{"formula": "Ca5Si3F", "sg": "I4/mcm", "xc": "r2SCAN", "cell volume V (36 atoms) [Å³]": 853.2}
{"formula": "promethium neptunium oxide PmNpO4", "sg": "P4/mbm", "xc": "r2SCAN", "cell volume V (Z = 2) [Å³]": 162.4}
{"formula": "CrTeI", "sg": "Imma", "xc": "r2SCAN+rVV10", "unit cell volume (24 atoms) [Å³]": 697.7, "volume per atom [Å³]": 29.07}
{"formula": "rock-salt neptunium monoarsenide", "xc": "r2SCAN", "cell volume V [Å³]": 209.8, "number of formula units Z": 4}